Simulation summary

At the r2SCAN+U level, VMnO4 (Cmcm) (temperature: 300) shows a share of the heat-carrying phonons' scattering that is by four-phonon collisions at 300 K by the Boltzmann equation in r2SCAN+U of 4.0 % and a free path beyond which half of the heat is carried at 300 K by the Boltzmann equation in r2SCAN+U of 16.5 nm.